- MnZr3N5 in P1: r²SCAN net magnetic moment per formula unit 0.00 μB
- Rb3CoCl5 in I4/mcm: r2SCAN+U+rVV10 net magnetic moment per formula unit 0.00 μB
- CaLaFe2O6 in Pmn21: r2SCAN+U net magnetic moment per formula unit 9.0 μB
- Cs2FeO(PO4) in C2221: r2SCAN+U net magnetic moment per formula unit 0.00 μB
- Hf2TaO2N3 in Cmcm: r²SCAN net magnetic moment per formula unit 0.00 μB
- yttrium oxycyanamide in P-3m1: r²SCAN net magnetic moment per formula unit 0.00 μB
- AgMnRhO4 in Imma: PBE+U (remark: another spin order may be lower) net magnetic moment per formula unit 3.0 μB
- Ti3Bi in Cmcm: r²SCAN net magnetic moment per formula unit 0.00 μB